Formula  Symmetry  Theory  Remark  Result
Zr3ScAg4  I4mm  r2SCAN+SOC  -  volume of the conventional unit cell 319.4 Å³; number of formula units Z 2
BaRuN3  Pmc21  r²SCAN  -  volume of the unit cell 182.7 Å³; number of atoms in the cell 10
Li2TaNbS6  R3  GGA-PBEsol  -  unit cell volume (hexagonal axes) 567.3 Å³; number of formula units Z 3
HfTaTiSi6  P2  HSE  -  unit cell volume 132.7 Å³; number of atoms in the cell 9
Au3Ag2BiIn2  Fmmm  HISS  -  unit cell volume (Z = 8) 1304 Å³
CSO3ClF3  P21/c  r2SCAN+rVV10  -  unit cell volume 520.2 Å³; number of atoms in the cell 36
MgP4  P21/c  HSEsol  -  unit cell volume 192.0 Å³; number of atoms in the cell 10
wurtzite CdS  P63mc  LDA  -  cell volume (Z = 2) 97.72 Å³; volume per atom 24.43 Å³
MgBe3SeTe3  Amm2  GGA-PBEsol  -  unit-cell volume 375.8 Å³; number of formula units Z 2
C16H28CuN2O2  C2/c  rVV10  doubtful: the cell isn't fully relaxed  cell volume 1685 Å³; number of formula units Z 4
RbLiPdF6  P312  WC  -  conventional cell volume (9 atoms) 147.0 Å³
Ta  Im-3m  GGA-PBE  -  unit cell volume 36.59 Å³; number of atoms in the cell 2; volume per atom 18.29 Å³
HfNbNi  Ima2  vdW-DF3-opt2  -  unit cell volume 195.5 Å³; number of atoms in the cell 12; volume per atom 16.29 Å³
Rb2TeI2Br4  I4/mmm  r2SCAN+rVV10  -  unit cell volume (Z = 2) 669.8 Å³
CaB4O7  P21/c  optB88-vdW  -  cell volume V (Z = 8) 950.4 Å³; volume per atom 9.900 Å³
ZrSi4C3Ge2  R3m  GGA-PBEsol  -  cell volume V (hexagonal axes, 30 atoms) 421.8 Å³; volume per atom 14.06 Å³
MgCd7O8  Cm  SevenNet-l3i5 (machine-learned potential)  -  unit-cell volume 526.2 Å³; number of atoms in the cell 32; volume per atom 16.44 Å³
Sc  Fm-3m  r²SCAN  -  cell volume (4 atoms) 100.5 Å³
NdEr3S6  P21/m  r²SCAN  -  volume of the conventional unit cell 463.0 Å³; number of formula units Z 2
K2SnTe5  I4/mcm  r2SCAN+rVV10  -  unit cell volume (Z = 4) 1101 Å³; volume per atom 34.42 Å³
CaCu2TiO4  P2/c  HSE  -  volume of the conventional unit cell 209.6 Å³; number of atoms in the cell 16
villiaumite (NaF)  -  GGA-PBE  -  cell volume (Z = 4) 104.9 Å³
BaB6  Pm-3m  HSE  -  unit cell volume (Z = 1) 77.08 Å³; volume per atom 11.01 Å³
TaVC  P3m1  optB86b-vdW  -  conventional cell volume 37.10 Å³; number of atoms in the cell 3